Calculated properties

Compound & Space group & Method & N(E$_F$) [per eV per atom] \\
\hline
Al$_3$Ni$_{12}$Ge & P4/mmm & r2SCAN & 0.59 \\
Cu$_3$CeLi$_4$F$_{12}$ & Im$\bar{3}$ & r2SCAN+U & 0.76 \\
CoAl2 & I4/mmm & r2SCAN & 0.20 \\
InZn$_3$La$_4$ & R$\bar{3}$m & r2SCAN & 1.20 \\
Fe$_9$V$_2$Hf & R$\bar{3}$m & r2SCAN & 0.48 \\
Fe$_2$YGe$_2$ & I4/mmm & r2SCAN & 0.32 \\
Au$_4$Sr$_3$Sb$_2$ & C2/m & r2SCAN+rVV10 & 0.23 \\
ScAu2Ga & P63/mmc & r2SCAN & 0.52 \\